DFT results

rhombohedral CaSrF4 in R-3m, fluorine vacancy defect (Vac_F), 6c site (0, 0, 0.13) / r²SCAN with HSE06 band edges / E_ZPL (hole capture, initial charge 0) 7.52 eV / reorganisation energy λ for hole capture by a centre of charge 0 1.77 eV / mean phonon energy of the q → q + 1 hole-capture transition with q = 0 36 meV / S (Huang–Rhys, lower bound) for h⁺ capture at q = 0 49.0 / crossing-point barrier for nonradiative multiphonon hole capture by the center in charge state 0 4.68 eV / Eem (radiative h⁺ capture, initial charge 0) 5.75 eV
powellite (calcium molybdate), nitrogen-on-oxygen substitution (N_O) / r²SCAN with HSE06 band edges (remark: further charges may be stable) / ZPL (e⁻ capture at q = 0) 2.62 eV / Franck–Condon relaxation energy on electron trapping by the 0 charge state 0.93 eV / mean phonon energy of the q → q − 1 electron-capture transition with q = 0 73 meV / lower bound to the Huang-Rhys S factor for electron capture at a centre in charge state 0 12.7 / classical electron capture barrier ΔEb (initial charge 0) 0.77 eV / emission maximum assuming radiative electron capture by a center of charge 0 1.69 eV
6H-perovskite MgBa3Sb2O9, tungsten-on-antimony substitution (W_Sb) / r²SCAN with HSE06 band edges / E_ZPL (hole capture, initial charge 0) 3.95 eV / reorganisation energy λ for hole capture by a centre of charge 0 1.15 eV / mean phonon energy of the q → q + 1 hole-capture transition with q = 0 73 meV / S (Huang–Rhys, lower bound) for h⁺ capture at q = 0 15.8 / Eem (radiative h⁺ capture, initial charge 0) 2.80 eV
clinoenstatite (magnesium metasilicate), aluminum-on-silicon substitution (Al_Si), 4e site (0.05, 0.16, 0.82) / DFT-HSE06 / ZPL (e⁻ capture at q = 0) 5.39 eV / Franck–Condon relaxation energy on electron trapping by the 0 charge state 1.49 eV / mean phonon energy of the q → q − 1 electron-capture transition with q = 0 74 meV / lower bound to the Huang-Rhys S factor for electron capture at a centre in charge state 0 20.2 / classical electron capture barrier ΔEb (initial charge 0) 2.54 eV / emission maximum assuming radiative electron capture by a center of charge 0 3.89 eV
orthorhombic Al4BaS7 in Pmn21, aluminum on the sulfur site (Al_S), Wyckoff 4b, (x, y, z) = (0.25, 0.17, 0.03) / r²SCAN with HSE06 band edges (remark: further charges may be stable) / E_ZPL (hole capture, initial charge 0) 2.44 eV / reorganisation energy λ for hole capture by a centre of charge 0 1.05 eV / Eem (radiative h⁺ capture, initial charge 0) 1.40 eV / 300 K emission peak width (FWHM) for capture of a VBM hole by the 0 charge state 0.58 eV
Ruddlesden-Popper Ba2SnO4 in I4/mmm, Al on Sn's site / r²SCAN with HSE06 band edges (remark: further charges may be stable) / ZPL (e⁻ capture at q = 0) 3.02 eV / Franck–Condon relaxation energy on electron trapping by the 0 charge state 0.91 eV / mean phonon energy of the q → q − 1 electron-capture transition with q = 0 50 meV / lower bound to the Huang-Rhys S factor for electron capture at a centre in charge state 0 18.3 / classical electron capture barrier ΔEb (initial charge 0) 1.24 eV / emission maximum assuming radiative electron capture by a center of charge 0 2.12 eV
cubic Rb2PtCl6 (rubidium hexachloroplatinate) in Fm-3m, rubidium interstitial (Rb_i) / r²SCAN+rVV10 with HSE06 band edges (remark: further charges may be stable) / E_ZPL (hole capture, initial charge 0) 2.33 eV / reorganisation energy λ for hole capture by a centre of charge 0 0.70 eV / mean phonon energy of the q → q + 1 hole-capture transition with q = 0 31 meV / S (Huang–Rhys, lower bound) for h⁺ capture at q = 0 22.9 / crossing-point barrier for nonradiative multiphonon hole capture by the center in charge state 0 0.94 eV / Eem (radiative h⁺ capture, initial charge 0) 1.63 eV
KLi4NbO5 in P-1, F on O's site, site 2i at 0.47 0.16 0.78 / r²SCAN with HSE06 band edges (remark: further charges may be stable) / E_ZPL (hole capture, initial charge 0) 4.32 eV / reorganisation energy λ for hole capture by a centre of charge 0 1.07 eV / mean phonon energy of the q → q + 1 hole-capture transition with q = 0 81 meV / S (Huang–Rhys, lower bound) for h⁺ capture at q = 0 13.2 / crossing-point barrier for nonradiative multiphonon hole capture by the center in charge state 0 2.47 eV / Eem (radiative h⁺ capture, initial charge 0) 3.25 eV
monoclinic Hf4Ca3SrO12 in Pm, aluminum-on-hafnium substitution (Al_Hf), 2c site (0.99, 0.25, 0.46) / r²SCAN with HSE06 band edges (remark: further charges may be stable) / ZPL (e⁻ capture at q = 0) 4.79 eV / Franck–Condon relaxation energy on electron trapping by the 0 charge state 1.29 eV / mean phonon energy of the q → q − 1 electron-capture transition with q = 0 56 meV / lower bound to the Huang-Rhys S factor for electron capture at a centre in charge state 0 23.1 / classical electron capture barrier ΔEb (initial charge 0) 2.36 eV / emission maximum assuming radiative electron capture by a center of charge 0 3.50 eV
tetragonal CaSr4O5 in I4/m, chromium-on-calcium substitution (Cr_Ca) / r²SCAN with HSE06 band edges (remark: further charges may be stable) / ZPL (e⁻ capture at q = +2) 3.17 eV / Franck–Condon relaxation energy on electron trapping by the +2 charge state 1.50 eV / mean phonon energy of the q → q − 1 electron-capture transition with q = +2 65 meV / lower bound to the Huang-Rhys S factor for electron capture at a centre in charge state +2 23.1 / classical electron capture barrier ΔEb (initial charge +2) 0.46 eV / emission maximum assuming radiative electron capture by a center of charge +2 1.67 eV
rhombohedral Ga4HgSb4Te in R3m, tellurium vacancy defect (Vac_Te) / r²SCAN+rVV10 with HSE06 band edges / E_ZPL (hole capture, initial charge -2) 0.33 eV / reorganisation energy λ for hole capture by a centre of charge -2 0.06 eV / Eem (radiative h⁺ capture, initial charge -2) 0.27 eV / 300 K emission peak width (FWHM) for capture of a VBM hole by the -2 charge state 0.13 eV
cubic zirconium tungstate in P213, erbium-on-zirconium substitution (Er_Zr) / r²SCAN with HSE06 band edges / ZPL (e⁻ capture at q = 0) 3.70 eV / Franck–Condon relaxation energy on electron trapping by the 0 charge state 1.55 eV / mean phonon energy of the q → q − 1 electron-capture transition with q = 0 59 meV / lower bound to the Huang-Rhys S factor for electron capture at a centre in charge state 0 26.0 / classical electron capture barrier ΔEb (initial charge 0) 0.75 eV / emission maximum assuming radiative electron capture by a center of charge 0 2.15 eV